DFT results

Si3 Ti1 V1 Zr1 (#38); PBEsol; unit cell volume (12 atoms) 181.6 Å³; volume per atom 15.13 Å³
Au3 La2 Ni1 Sn4 (#115); r2SCAN; unit cell volume (10 atoms) 235.9 Å³
Re5RuN2 (Pmm2); r2SCAN; unit cell volume (8 atoms) 96.64 Å³
Pd2Se3 (Pbcn); r2SCAN; unit cell volume 394.8 Å³; number of formula units Z 4
Cr1 Hg6 (#225); PBEsol; unit cell volume 633.4 Å³; number of formula units Z 4
Rh8 Ta1 (#139); PET-OMat-S (machine-learned potential); unit cell volume (Z = 2) 259.7 Å³; volume per atom 14.43 Å³
Ba2 Mn1 O6 Te1 (#225); PBEsol+U (remark: not the ground state); unit cell volume 550.3 Å³; number of formula units Z 4; volume per atom 13.76 Å³
Li5 Mn2 Ni3 O10 (#2); r2SCAN+U; unit cell volume (Z = 1) 169.6 Å³
Ni2 Pt2 Ru2 Ta1 Ti1 (#65); PBEsol; unit cell volume (Z = 2) 217.2 Å³
LaTaON2 (Fmmm); r2SCAN+rVV10; unit cell volume (40 atoms) 521.6 Å³
Co1 Ru1 (#51); BEEF-vdW (remark: doubtful); unit cell volume 49.18 Å³; number of atoms in the cell 4; volume per atom 12.30 Å³
HgI2-type zinc dichloride; PET-OMAD-S+D3(BJ) (machine-learned potential); unit cell volume 135.5 Å³; number of formula units Z 2
Ag2 Cl5 Cs2 K1 (#71); r2SCAN+rVV10; unit cell volume 626.8 Å³; number of formula units Z 2
Ag8 Ca1 Ga4 (#139); r2SCAN; unit cell volume 463.6 Å³; number of atoms in the cell 26
Al3 Cu1 (#221); PBEsol; unit cell volume 59.33 Å³; number of formula units Z 1
Ge7 Sn1 (#156); GFN1-xTB (tight binding); unit cell volume (8 atoms) 201.8 Å³
Be3 Cd1 S7 Zn3 (#160); r2SCAN; unit cell volume (hexagonal axes, Z = 3) 759.1 Å³; volume per atom 18.07 Å³
Cu2 Hg1 Se1 Sn1 Te3 (#40); r2SCAN; unit cell volume (Z = 4) 924.8 Å³
Ag3 S2 Te2 V1 (#35); PBEsol; unit cell volume 441.0 Å³; number of atoms in the cell 16; volume per atom 27.57 Å³
Al2 Au6 Cu1 (#69); r2SCAN; unit cell volume (36 atoms) 581.7 Å³
S1 Sb1 Zn1 (#62); r2SCAN; unit cell volume (12 atoms) 312.6 Å³
Br2 Cl2 Cr1 Rb2 (#139); r2SCAN; unit cell volume 426.4 Å³; number of atoms in the cell 14
Ce1 I1 Te1 (#59); r2SCAN+rVV10; unit cell volume 252.4 Å³; number of atoms in the cell 6
Ti8Al4CN3 (P-3m1); r2SCAN; unit cell volume 212.2 Å³; number of atoms in the cell 16
TaW2 (Cmcm); PBE; unit cell volume (12 atoms) 200.6 Å³; volume per atom 16.72 Å³
Cr1 O4 Y2 (#139); r2SCAN+U; unit cell volume 177.1 Å³; number of formula units Z 2
CoC<sub>2</sub>PO<sub>4</sub>NH<sub>6</sub> (#2); r2SCAN+rVV10; unit cell volume (60 atoms) 519.0 Å³; volume per atom 8.650 Å³
YSc2Hf3N6 (C2/m); r2SCAN; unit cell volume (24 atoms) 286.6 Å³
S7 Se1 V2 W2 (#6); PBE+D3(BJ); unit cell volume (12 atoms) 207.3 Å³
F5 Fe2 K1 (#15); PBE+U; unit cell volume 508.8 Å³; number of formula units Z 4
V3WFe2 (Cmmm); r2SCAN; unit cell volume 318.5 Å³; number of formula units Z 4
CsErZnTe3 (Cmcm); r2SCAN; unit cell volume 872.6 Å³; number of atoms in the cell 24; volume per atom 36.36 Å³